DFT results

We ran r2SCAN+rVV10 on P63mc InN(0001)A on Fm-3m ZrO2(111) and found that its ideal work of separation is 2.21 J/m2 and its shortest interfacial contact distance is 2.09 angstrom.
When nitrogen incorporated on the oxygen sublattice in kyanite (Al₂SiO₅) (2i site, fractional coordinates 0.26, 0.5, 0.72, growth regime where this defect forms most readily) is calculated with r2SCAN with HSE06 band edges, the defect formation enthalpy with the Fermi energy at midgap is 1.77 eV.
We ran HSE on Th₃GeSe₂ [Immm] and found that its computed electronic band gap is 0.00 eV.
We ran r²SCAN on LuMgNO [P4/mmm] (on the lattice of LuFeNO) and found that its lowest zone-center optical phonon frequency (negative if imaginary) is -59.22 1/cm.